Simulation summary

Task: estimate the DFT (r2SCAN) result for rhombohedral MgBeZn2Se4 [R3m] (lattice parameters set to MgBeZn2S4 values).
Answer: lowest zone-centre optic mode frequency (negative when imaginary) 19.93 cm⁻¹

Task: estimate the DFT-PBEsol result for a tetragonal Ta2Sn(110) slab [I4/mmm] (10.0 Å slab).
Answer: electronic density of states near the Fermi level (within about 0.2 eV) 1.168 states/eV per atom

Task: estimate the r2SCAN with HSE06 band edges result for Vac_Bi in orthorhombic Ca2AgBiS4 [Fmm2] (under the most favorable growth conditions for the defect).
Answer: energy of formation for net charge +1 with the electron chemical potential at the VBM 1.37 eV, energy of formation for net charge -2 with the electron chemical potential at the VBM 1.78 eV and energy of formation for net charge -3 with the electron chemical potential at the VBM 2.09 eV

Task: estimate the DFT (r2SCAN) result for monoclinic KCuPO4·H2O [P21/c].
Answer: b-axis electron effective mass 5.5 m0 and electron mass parallel to the c-axis 20 m0

Q: What does DFT (r2SCAN) give for tetragonal TcAlGe [I4mm]?
A: The ratio of bulk modulus to shear modulus is 1.26, the longitudinal speed of sound is 7.09 km/s, the transverse wave speed cT is 4.40 km/s, the mean sound velocity vm is 4.85 km/s, the Debye temperature is 597 K and the amorphous limit of the lattice thermal conductivity is 1.5 W/m·K.

Q: What does DFT-PBEsol give for TaV2C [Cmcm]?
A: The V/N is 11.6 A^3/atom.

Task: estimate the DFT (r2SCAN) result for cubic Sr2YPtO6 [Fm-3m].
Answer: calculated band gap Eg 0.00 eV

Q: What does r2SCAN+U give for orthorhombic Fe3O2F2 [Pmma]?
A: The b-axis electron effective mass is 0.49 m0, the electron mass parallel to the c-axis is 0.72 m0 and the effective electron mass in the a direction is 0.83 m0.

Task: estimate the r2SCAN with HSE06 band edges result for H_i in wurtz-stannite Cu2ZnSiS4 (under the most favorable growth conditions for the defect).
Answer: formation energy with the Fermi level at midgap 1.94 eV

Q: What does r2SCAN+rVV10 give for TlBaPuCl6 [P-31c]?
A: The energy above the ground-state hull is 111 meV per atom, the cohesive energy Ec is 4.10 eV per atom, the mass per unit volume is 4.29 g/cm³ and the heat of formation with spin-orbit effects included is -2.272 eV per atom.

Q: What does r2SCAN with spin–orbit coupling give for orthorhombic TaCl2F2 [Immm]?
A: The valence-band spin splitting is 0.00 meV, the k-linear spin-splitting coefficient of the valence band is 0.00 eV Å, the spin-splitting energy ΔE (CB) is 0.00 meV and the linear spin-splitting coefficient of the conduction band is 0.00 eV Å.

Q: What does PET-OMat-S (machine-learned potential) give for InHgBi2Sb2 [Pm]?
A: The V/N is 32.5 A^3/atom.

Q: What does r2SCAN+rVV10 give for Mn2Au(001) [I4/mmm] deposited on BaBr2(100) [Pnma], coincidence cell 2 (remark: this method failed a lab check: work of separation)?
A: The interface separation energy is 0.583 J m⁻².

Task: estimate the HSE06 with spin–orbit coupling result for n-type carriers in monoclinic NaLaMgTeO6 [P21/m].
Answer: maximum power factor per unit relaxation time (PF/τ) at 300 K 2.9 ×10¹⁰ W/(m K² s), maximum power factor per unit relaxation time (PF/τ) at 600 K 7.9 ×10¹⁰ W/(m K² s) and maximum power factor per unit relaxation time (PF/τ) at 900 K 14 ×10¹⁰ W/(m K² s)

Q: What does DFT (r2SCAN) give for cubic RhPdSi [F-43m]?
A: The real part of the dielectric function at 633 nm is -4.5 and the imaginary part of the relative permittivity at 633 nm is 20.

Task: estimate the DFT-PBEsol result for GaTaO4 [Cmmm].
Answer: lowest zone-centre optic mode frequency (negative when imaginary) 97.09 cm⁻¹, mean high-frequency relative permittivity 5.155, mean phonon thermal conductivity κph at a temperature of 300 K 15.76 W/m·K, direction-averaged lattice contribution to the thermal conductivity at 300 K with every element isotopically pure 15.81 W/m·K and polarization-averaged long-wavelength refractive index 2.271

Q: What does DFT (r2SCAN) give for Ti3O5(OH)2 [C2/m]?
A: The energy of cohesion is 5.89 eV per atom.

Task: estimate the DFT-PBEsol result for tetragonal Ba4CaO5 [I4/m].
Answer: incompressibility 78 GPa

Q: What does DFT (r2SCAN) give for orthorhombic VCoGe [Pnma]?
A: The elastic modulus c11 is 248 GPa, the elastic modulus c12 is 113 GPa, the elastic modulus c13 is 91.9 GPa, the elastic modulus c22 is 265 GPa, the elastic modulus c23 is 113 GPa and the elastic modulus c33 is 324 GPa.

Task: estimate the DFT (r2SCAN) result for cubic Ba2AgReO6 [Fm-3m].
Answer: mass per unit volume 7.34 g/cm³, decomposition energy ΔEd (compound minus competing phases) 20 meV per atom and cohesive energy Ec 5.34 eV per atom

Q: What does DFT (r2SCAN) give for the (102) surface of L10 FePt [P4/mmm]?
A: The surface energy γ is 2.23 J m⁻².

Q: What does DFT (r2SCAN) give for LaNi2Cu [R-3m]?
A: The bandwidth of hyperbolic dispersion is 0.00 eV and the mean imaginary part of the interband dielectric function from 800 to 2500 nm is 40.

Task: estimate the r2SCAN+rVV10 result for C12H16B2CaO6 [P-1].
Answer: elastic modulus c44 3.3 GPa, elastic modulus c55 8.3 GPa, elastic modulus c66 14.8 GPa, elastic modulus c14 1.6 GPa, elastic modulus c15 0.6 GPa and elastic modulus c16 0.9 GPa

Q: What does DFT (r2SCAN) give for LaIr12B6 [R-3m]?
A: The electric field gradient Vzz at La is -10.3 ×10²¹ V/m², the EFG asymmetry (La) is 0.00, the La NQCC (absolute value) is 51.4 MHz, the highest nuclear quadrupole resonance frequency of lanthanum is 11.0 MHz and the EFG asymmetry (B) is 0.87.